Task: estimate the rVV10 result for SnGeSe2 (space group P4mm).
Answer: cell volume V (4 atoms) 109.5 Å³

Q: What does rev-vdW-DF2 give for S3O4Cl4 (space group P1)?
A: The volume of the conventional unit cell (Z = 1) is 267.5 Å³.

Q: What does PET-OMat-S (machine-learned potential) give for PbSi2 (space group P3m1, #156)?
A: The unit-cell volume (Z = 2) is 162.3 Å³.

Q: What does r²SCAN give for AsPPd (space group P213, #198)?
A: The unit cell volume (Z = 4) is 203.8 Å³.

Q: What does r²SCAN give for GeMg2Sb4Si (space group I-4, #82)?
A: The unit-cell volume (16 atoms) is 493.1 Å³ and the volume per atom is 30.82 Å³.

Task: estimate the SevenNet-0 (machine-learned potential) result for CaClO6Rh (space group P312, #149).
Answer: unit cell volume (Z = 1) 114.6 Å³ and volume per atom 12.73 Å³

Q: What does r²SCAN+rVV10 give for AcLuSe3 (space group Pnma, #62)?
A: The cell volume is 569.6 Å³, the number of atoms in the cell is 20 and the volume per atom is 28.48 Å³.

Task: estimate the r²SCAN result for GeTc2 (space group Pnma, #62).
Answer: conventional cell volume (12 atoms) 171.5 Å³ and volume per atom 14.29 Å³